Calculated properties

crystal; symmetry; method; percentage of total facet area from the dominant form in the equilibrium morphology [%]; particle elongation (Gibbs–Wulff construction); equilibrium morphology sphericity
C9F2KNb2Sc4Zr4; R-3m; r2SCAN; 82; 1; 0.42